Simulation summary

At the G0W0 from r2SCAN level, ZrRhCu2 (I4/mmm) shows a G0W0 electron lifetime at 2 eV of 13.6 fs, a G0W0 electron inelastic scattering length at 2 eV of 3.4 nm, a G0W0 electron inelastic scattering length at 5 eV of 1.3 nm, an inelastic lifetime τ of 2 eV holes in the G0W0 approximation of 15.1 fs and a hot-hole inelastic mean free path λ_h at 2 eV from one-shot GW of 3.6 nm. According to G0W0 from r2SCAN, NbWNi₆ (Pmm2) has a G0W0 electron lifetime at 2 eV of 7.1 fs, a G0W0 electron inelastic scattering length at 2 eV of 1.4 nm, a G0W0 electron inelastic scattering length at 5 eV of 1.2 nm, an inelastic lifetime τ of 2 eV holes in the G0W0 approximation of 3.8 fs and a hot-hole inelastic mean free path λ_h at 2 eV from one-shot GW of 0.5 nm. At the G0W0 from r2SCAN level, Sc5As4Te (Immm) shows a G0W0 electron lifetime at 2 eV of 5.2 fs, a G0W0 electron inelastic scattering length at 2 eV of 1.0 nm, a G0W0 electron inelastic scattering length at 5 eV of 0.8 nm, an inelastic lifetime τ of 2 eV holes in the G0W0 approximation of 17.4 fs and a hot-hole inelastic mean free path λ_h at 2 eV from one-shot GW of 6.2 nm. At the G0W0 from r2SCAN level, Sr₄In₃Ge (Amm2) (start: r²SCAN) shows a G0W0 electron lifetime at 2 eV of 5.2 fs, a G0W0 electron inelastic scattering length at 2 eV of 2.1 nm, an inelastic lifetime τ of 2 eV holes in the G0W0 approximation of 2.4 fs, a hot-hole inelastic mean free path λ_h at 2 eV from one-shot GW of 1.11 nm and a G0W0 electron inelastic scattering length at 5 eV of 0.5 nm. According to G0W0 from r2SCAN, HfGaGe (Cmcm) has a G0W0 electron lifetime at 2 eV of 13.3 fs, a G0W0 electron inelastic scattering length at 2 eV of 7.4 nm, a G0W0 electron inelastic scattering length at 5 eV of 1.3 nm, an inelastic lifetime τ of 2 eV holes in the G0W0 approximation of 8.5 fs and a hot-hole inelastic mean free path λ_h at 2 eV from one-shot GW of 4.4 nm. At the G0W0 from r2SCAN level, Au2In3Ga (P-4m2) (start: r²SCAN) shows a G0W0 electron lifetime at 2 eV of 15.0 fs, a G0W0 electron inelastic scattering length at 2 eV of 14.5 nm, an inelastic lifetime τ of 2 eV holes in the G0W0 approximation of 8.7 fs, a hot-hole inelastic mean free path λ_h at 2 eV from one-shot GW of 9.9 nm and a G0W0 electron inelastic scattering length at 5 eV of 3.5 nm.